DFT results

| Compound | Space group | Theory | Result |
|---|---|---|---|
| Co₂Fe₃P₆TeO₂₄ | P1 | r²SCAN+U | ΔE_hull 45 meV atom⁻¹; volumetric mass density 3.70 g cm⁻³; ΔH_f (incl. SOC) -2.049 eV/atom |
| BaCaSiO₄ | P2₁/m | r²SCAN | ΔE_hull 50 meV atom⁻¹; energy of cohesion 6.13 eV/atom; volumetric mass density 4.23 g cm⁻³ |
| KTlMn₂Cl₆ | C2/c | r²SCAN+U+rVV10 | ΔE_hull 90 meV atom⁻¹; volumetric mass density 3.23 g cm⁻³; ΔH_f (incl. SOC) -1.591 eV/atom |
| KAgNpTe₃ | Cmcm | r²SCAN+rVV10 | ΔE_hull 9 meV atom⁻¹; energy of cohesion 3.74 eV/atom; volumetric mass density 6.55 g cm⁻³; ΔH_f (incl. SOC) -0.978 eV/atom |